Simulation summary

## Sc6In2N (space group Fm-3m)
r2SCAN results
electron population outside the atomic regions per formula unit: 0.65